Calculated properties

W (110) in contact with rhombohedral perovskite-type LaAlO3 (10−14) by r2SCAN+rVV10 (remark: this method failed a lab check: a work of adhesion's change between two substrates) -> ideal work of separation 1.91 J/m², work of adhesion (limited to the metal's work of cohesion) 1.91 J/m², wetting angle θ 121 degrees
tetragonal CdSiAs2 (101) deposited on cubic CdS (110) by r2SCAN+rVV10 -> ideal work of separation 0.71 J/m², minimum interfacial distance 2.26 Å, interfacial dipole energy -0.45 eV
MAX-phase Ti2AlN (0001) deposited on rhombohedral InSe (0001) by r2SCAN+rVV10 (remark: this method failed a lab check: work of separation) -> ideal work of separation 2.40 J/m²
fcc Ag (100) deposited on tetragonal Ba3TiS5 (001), fit 2 by r2SCAN+rVV10 (remark: this method failed a lab check: work of separation) -> ideal work of separation 0.803 J/m²
F-43m BN(100) on Pm-3m SrTiO3(100) by r2SCAN+rVV10 -> ideal work of separation 3.03 J/m², minimum interfacial distance 1.37 Å, interfacial dipole energy 0.0453 eV
γ′-Cu3Al (100) deposited on fcc Rh (110) by r2SCAN+rVV10 -> ideal work of separation 3.99 J/m², minimum interfacial distance 2.35 Å, ΔΦ (Cu3Al relative to Rh) 0.40 eV
hexagonal Ho (10-11) deposited on fluorite CaF2 (111) by r2SCAN+rVV10 (remark: this method failed a lab check: work of separation) -> ideal work of separation 0.880 J/m²
rock-salt HoAs (100) deposited on hexagonal WN (10-10) by r2SCAN+rVV10 -> ideal work of separation 0.85 J/m², minimum interfacial distance 2.52 Å, ΔΦ (HoAs relative to WN) -1.05 eV
R-3m Pt3Te4(0001) on P3121 Te(10-10) by r2SCAN+rVV10 (remark: this method failed a lab check: work of separation) -> ideal work of separation 0.32 J/m²
cubic ScPt3 (110) deposited on cubic Sc4C3 (110) by r2SCAN+rVV10 (remark: this method failed a lab check: work of separation) -> ideal work of separation 3.85 J/m²
Fd-3m LuIr2(100) on 4H SiC(11-20) by r2SCAN+rVV10 (remark: this method failed a lab check: work of separation) -> ideal work of separation 3.38 J/m²
perovskite Ti3AlC (100) deposited on cubic InSb (100) by r2SCAN+rVV10 (remark: this method failed a lab check: work of separation) -> ideal work of separation 2.04 J/m²
antiperovskite Sr3BiN (110) deposited on cubic Si (100), fit 3 by r2SCAN+rVV10 -> ideal work of separation 1.61 J/m², minimum interfacial distance 1.74 Å, interfacial dipole energy -3.14 eV
Fm-3m K2S(110) on I-42d CuInSe2(110), fit 2 by r2SCAN+rVV10 -> ideal work of separation 0.653 J/m², minimum interfacial distance 2.16 Å, interfacial dipole energy -1.86 eV
zircon-type YVO4 (100) deposited on tetragonal LuVO4 (100) by r2SCAN+rVV10 -> ideal work of separation 1.64 J/m², minimum interfacial distance 2.23 Å, interfacial dipole energy -0.239 eV
Pt (001) in contact with In2O3 (110) (bixbyite type) by r2SCAN+rVV10 (remark: this method failed a lab check: a work of adhesion's change between two substrates) -> ideal work of separation 1.81 J/m², work of adhesion (limited to the metal's work of cohesion) 1.81 J/m², wetting angle θ 106 degrees
tetragonal Sn (110) deposited on orthorhombic Nb5B6 (010) by r2SCAN+rVV10 -> ideal work of separation 3.29 J/m², minimum interfacial distance 2.82 Å, ΔΦ (Sn relative to Nb5B6) 0.450 eV
P31c Si3N4(10-10) on Pm-3m LaAlO3(110) by r2SCAN+rVV10 -> ideal work of separation 3.30 J/m², minimum interfacial distance 1.65 Å, interfacial dipole energy 3.27 eV
P4/mmm FeNi(100) on F-43m ScNiBi(110) by r2SCAN+rVV10 (remark: this method failed a lab check: work of separation) -> ideal work of separation 3.07 J/m²
P-6m2 MoP(10-11) on Cmcm Hf3AlN(010) by r2SCAN+rVV10 -> ideal work of separation 5.33 J/m², minimum interfacial distance 2.45 Å, ΔΦ (MoP relative to Hf3AlN) 0.0469 eV
cubic Laves phase PrPt2 (111) deposited on β-Mg2V2O7 (001) by r2SCAN+rVV10 (remark: this method failed a lab check: work of separation) -> ideal work of separation 2.27 J/m²
tetragonal Y2BiO2 (001) deposited on cubic SiGe (110) by r2SCAN+rVV10 (remark: this method failed a lab check: work of separation) -> ideal work of separation 2.61 J/m²
Ag(001) on Ti-ended TiB2(0001) (aluminium diboride structure) by r2SCAN+rVV10 -> ideal work of separation 3.16 J/m², work of adhesion (limited to the metal's work of cohesion) 2.59 J/m², wetting angle θ 0 degrees, metal–substrate distance 2.28 Å
hexagonal CdS (11-20) deposited on cubic Na2Se (110), fit 3 by r2SCAN+rVV10 -> ideal work of separation 0.435 J/m², minimum interfacial distance 2.65 Å, interfacial dipole energy 0.988 eV
monoclinic BaBiO3 (10-1) deposited on perovskite SrBiO3 (10-1) by r2SCAN+rVV10 -> ideal work of separation 1.77 J/m², minimum interfacial distance 2.12 Å, interfacial dipole energy 0.317 eV
tetragonal NbPd3 (101) deposited on cubic FeNi3 (110) by r2SCAN+rVV10 -> ideal work of separation 5.16 J/m², minimum interfacial distance 2.36 Å, ΔΦ (NbPd3 relative to FeNi3) -0.840 eV
orthorhombic Si2CN4 (100) deposited on tetragonal MnF2 (110) by r2SCAN+rVV10 -> ideal work of separation 0.83 J/m², minimum interfacial distance 1.64 Å, interfacial dipole energy -0.88 eV
P21/c MoO2(10-1) on Pnna SnWO4(010) by r2SCAN+rVV10 (remark: this method failed a lab check: work of separation) -> ideal work of separation 0.52 J/m²
fcc Al (111) deposited on kagome CoSn (0001), fit 2 by r2SCAN+rVV10 -> ideal work of separation 3.69 J/m², minimum interfacial distance 2.31 Å, ΔΦ (Al relative to CoSn) -0.528 eV
tetragonal Sn (100) deposited on trigonal ZrSe2 (0001) by r2SCAN+rVV10 (remark: this method failed a lab check: work of separation) -> ideal work of separation 0.45 J/m²
monoclinic V2Se9 (110) deposited on monoclinic Ga2O3 (100) by r2SCAN+rVV10 -> ideal work of separation 0.235 J/m², minimum interfacial distance 2.05 Å, interfacial dipole energy 0.218 eV
Cmcm YGe(111) on Fddd TiSi2(111) by r2SCAN+rVV10 -> ideal work of separation 1.97 J/m², minimum interfacial distance 2.35 Å, ΔΦ (YGe relative to TiSi2) -0.802 eV